Calculated properties

formula  space group  system  theory  remark  result
barium tungstate-II  -  W self-interstitial  r2SCAN with HSE06 band edges  -  unpaired electrons (charge -1) 1
Ag$_{16}$SnSi$_{7}$S$_{24}$  P1  -  DD-r2SCANH with spin-orbit coupling  -  theoretical band gap 2.75 eV
ThOTe(001) with a Cu$_{3}$Sn(001) overlayer  -  -  r2SCAN+rVV10  -  shortest distance across 3.55 Å; interface dipole -0.17 eV
Ca$_{2}$IrSn$_{8}$  P4/mmm  -  r²SCAN  -  interband ε2 (0.5 eV) 108; interband ε2 (0.75 eV) 101; interband ε2 (1 eV) 78; interband ε2 (1.25 eV) 58; interband ε2 (1.5 eV) 42; interband ε2 (2 eV) 27
MoNi$_{6}$Pd  P4/mmm  -  r2SCAN+SOC  -  magnetic anisotropy constant 0.22 MJ/m³; magnetic anisotropy energy 0.13 meV per magnetic atom
FeGa11Se30  P1  -  r2SCAN+rVV10  -  shear modulus 15 GPa; Young's modulus 36 GPa
RbSF$_{5}$  Pnma  -  r²SCAN  -  quadrupole coupling size (S) 22.9 MHz; highest NQR line (S) 11.5 MHz
Pt3Cu6Au  P21/m  -  r²SCAN  -  states at the Fermi level per eV per atom of its element (Pt 5d) 0.39; states at the Fermi level per eV per atom of its element (Cu 3d) 0.15; states at the Fermi level per eV per atom of its element (Au 5d) 0.053
Sr2Ag2SeSF2  R3m  -  r²SCAN  -  electronic permittivity by r2SCAN 4.54
Ca$_{12}$Ag$_{6}$Sn  Im-3  -  r²SCAN  -  unscreened plasma energy of free electrons 1.81 eV; lowest plasmon 10.11 eV; plasmonic quality −ε1/ε2 at 633 nm 0.57; sunlight absorbed by an opaque piece 36 %; daylight through a 10 nm film 38 %; mean interband ε2 from 800 to 2500 nm 41
Ga$_{2}$TeS$_{2}$  I4$_{1}$md  Te vacancy  r2SCAN+rVV10 with HSE06 band edges  further charges may be stable  transition level above valence band (+2/0) 0.26 eV; transition level below conduction band (+2/0) 2.76 eV; transition level above valence band (0/-1) 1.71 eV; transition level below conduction band (0/-1) 1.31 eV; transition level above valence band (-1/-2) 2.11 eV; transition level below conduction band (-1/-2) 0.90 eV
CrWB$_{8}$  Pmn2$_{1}$  under 4 GPa pressure  r²SCAN  -  volume 7.9 Å³/atom